| compound | space group | case | method | remark | result |
|---|---|---|---|---|---|
| Pd6SnAs | #123 | - | DFT-r2SCAN | - | plasma frequency 3.22 eV; rms Fermi velocity 3.68 ×10⁵ m/s; resistivity times mean free path 18.6 ×10⁻¹⁶ Ω m²; lowest plasma frequency 3.03 eV; highest plasma frequency 3.31 eV; resistivity times mean free path along best axis 17.1 ×10⁻¹⁶ Ω m² |
| MnP-type RuAs | - | - | DFT-r2SCAN | - | volume 15.2 Å³/atom |
| Cu2NiAsS4 | #121 | Co-for-Ni substitution, 1 in 4 | DFT-PBEsol | - | density of states within about 0.4 eV of the Fermi level 0.562 states/eV per atom; spin polarisation near the Fermi level -2.79 %; net spin moment of the cell 1.097 μB; largest spin moment on one atom 0.967 μB |
| YGaSnSi | #123 | +3% biaxial strain in the (110) plane | SG4 | - | calculated band gap 0.00 eV |
| antifluorite Na2S | Fm-3m | F on S's site | r²SCAN with HSE06 band edges | - | zero phonon line (hole capture at charge 0) 2.93 eV; relaxation energy (hole capture at charge 0) 0.76 eV; mean phonon energy (hole capture at charge 0) 26 meV; lower bound on the Huang Rhys factor (hole capture at charge 0) 28.9; classical barrier to nonradiative capture (hole capture at charge 0) 1.54 eV; emission peak if radiative (hole capture at charge 0) 2.17 eV |
| ScSe/Ge(100) interface | - | - | r²SCAN with HSE06 band edges | this method failed its lab check | electron barrier 0.73 eV; hole barrier -0.08 eV |
| In2Se3-tet/GaGeTe bilayer | - | - | r²SCAN+rVV10 with HSE06 band edges | - | electron barrier from the lower sheet into the upper -0.183 eV |
| Cu2NS4 | #12 | (100) face | r²SCAN+rVV10 | - | surface energy 0.06 J/m2 |
| Fe0.53P0.2Cr0.18Zr0.09 glass | - | - | DFT-r2SCAN | a learned potential made the glass | density 6.73 g/cm³ |
| HfTi2B6 | #12 | - | r²SCAN+rVV10 | - | net magnetic moment 0.00 μB/atom |
| film of hexagonal NbN(10-10) on rock-salt KH(100), coincidence cell 2 | - | - | r²SCAN+rVV10 | - | shortest distance across 2.96 Å; interface dipole 1.59 eV |
| ZnGa2S4 | #111 | at 300 K | DFT-r2SCAN | - | lattice thermal conductivity 16 W/(m K); isotopically pure lattice thermal conductivity 17 W/(m K); lattice thermal conductivity in 100 nm grains 7.2 W/(m K); lattice thermal diffusivity 8.9 mm²/s; isochoric heat capacity 1.78 MJ/(m³ K); heat capacity weighted anharmonic linewidth percent of frequency 0.70 |